[r²SCAN + SOC] HoAgSn (P63mc, hexagonal) (remark: The undoped crystal's own electrons and holes change the coefficient by 10 μV/K or more up to 10²⁰ per cm³ at 300 K, up to 10²⁰ at 600 K and up to 10²¹ at 900 K, and the second set's often at heavier doping and lower temperature too. Those values, of which some even have their sign reversed, hang on the overlap, and on giving electrons and holes the same relaxation time. r2SCAN can close a real gap. In the DFT code and without spin-orbit coupling, HSE06 gives these bands no gap): intrinsic a-axis conductivity normalised by the relaxation time τ at 300 K = 97 ×10¹⁸ per Ω m s, intrinsic a-axis conductivity normalised by the relaxation time τ at 600 K = 96 ×10¹⁸ per Ω m s, intrinsic a-axis conductivity normalised by the relaxation time τ at 900 K = 96 ×10¹⁸ per Ω m s, intrinsic c-axis conductivity normalised by the relaxation time τ at 300 K = 37 ×10¹⁸ per Ω m s, intrinsic c-axis conductivity normalised by the relaxation time τ at 600 K = 38 ×10¹⁸ per Ω m s, intrinsic c-axis conductivity normalised by the relaxation time τ at 900 K = 40 ×10¹⁸ per Ω m s